Computed values

Q: What does r2SCAN give for RbK3Cd2H8 (#164)?
A: The energy above hull is 53 meV/atom, the cohesive energy is 1.91 eV/atom and the density is 2.47 g/cm³.

Q: What does r2SCAN give for BaI2·2H2O (C2/c)?
A: The energy above hull is 0.0 meV/atom, the cohesive energy is 3.60 eV/atom, the density is 4.18 g/cm³ and the formation energy with spin-orbit coupling is -1.419 eV/atom.
Measurements on it find a density of 4.205 g/cm³ and a formation enthalpy of -1218 kJ/mol for BaI2(H2O)2, or -1.403 eV/atom (monoclinic, 298 K).

Q: What does r2SCAN give for Li3GeF7 (#8)?
A: The energy above hull is 72 meV/atom, the cohesive energy is 4.27 eV/atom and the density is 2.98 g/cm³.

Task: estimate the r2SCAN+U result for LiCo2O4 (#10).
Answer: energy above hull 49 meV/atom and density 4.83 g/cm³

Task: estimate the r2SCAN+rVV10 result for RbAgPuS3 (#11).
Answer: energy above hull 42 meV/atom, cohesive energy 4.20 eV/atom, density 5.55 g/cm³ and formation energy with spin-orbit coupling -1.384 eV/atom

Q: What does r2SCAN give for CsPtO3 (P63/mmc)?
A: The energy above hull is 0.0 meV/atom, the cohesive energy is 3.94 eV/atom, the density is 6.61 g/cm³ and the formation energy with spin-orbit coupling is -0.988 eV/atom.

Task: estimate the r2SCAN result for CuZnF4 (I-4).
Answer: energy above hull 148 meV/atom, cohesive energy 3.54 eV/atom and density 3.90 g/cm³

Task: estimate the r2SCAN+rVV10 result for Al2RhBr8 (#12).
Answer: energy above hull 61 meV/atom, cohesive energy 3.27 eV/atom and density 4.02 g/cm³

Task: estimate the r2SCAN+rVV10 result for KAg2CeCl8 (#2).
Answer: energy above hull 74 meV/atom, cohesive energy 3.39 eV/atom and density 3.44 g/cm³

Q: What does r2SCAN give for Zn2Te3O7(TeO3) (#62)?
A: The energy above hull is 17 meV/atom, the cohesive energy is 3.75 eV/atom, the density is 5.66 g/cm³ and the formation energy with spin-orbit coupling is -1.207 eV/atom.

Q: What does r2SCAN+rVV10 give for C18H48GeSi4 (R3)?
A: The energy above hull is 71 meV/atom, the cohesive energy is 4.05 eV/atom and the density is 1.19 g/cm³.

Task: estimate the r2SCAN result for CsK2B4PO10 (#2).
Answer: energy above hull 0.0 meV/atom, cohesive energy 5.83 eV/atom and density 2.98 g/cm³

Task: estimate the r2SCAN+rVV10 result for Sr6TeSe2S3 (#12).
Answer: energy above hull 27 meV/atom, cohesive energy 4.75 eV/atom, density 4.21 g/cm³ and formation energy with spin-orbit coupling -2.351 eV/atom

Task: estimate the r2SCAN+rVV10 result for Ba3Sc2Bi4 (#12).
Answer: energy above hull 55 meV/atom, cohesive energy 3.81 eV/atom, density 6.37 g/cm³ and formation energy with spin-orbit coupling -0.987 eV/atom

Q: What does r2SCAN+U+rVV10 give for Fe(NH3)2C2O4 (#15)?
A: The energy above hull is 54 meV/atom and the density is 1.93 g/cm³.

Task: estimate the r2SCAN result for TiMnIrAl (I-4m2).
Answer: energy above hull 0.0 meV/atom, cohesive energy 5.40 eV/atom, density 9.28 g/cm³ and formation energy with spin-orbit coupling -0.741 eV/atom